[r2SCAN meta-GGA] K4Cd2PbSn in Amm2: electron effective mass = 0.51 electron masses